Calculations on CdHg3S4 (P3m1) with SevenNet-0 (machine-learned potential) yield a unit-cell volume (16 atoms) of 430.8 Å³.
Calculations on TaNi5 (P4/mmm) with r2SCAN yield a unit-cell volume of 71.21 Å³ and a number of atoms in the cell of 6.
Calculations on Sr4MnTaO8 (Cmmm) with PBE+U yield a unit-cell volume of 409.4 Å³, a number of atoms in the cell of 28 and a volume per atom of 14.62 Å³.
With PBEsol, we obtain for Tl2HgGeTe4 (I-42m) a unit-cell volume (Z = 2) of 483.1 Å³.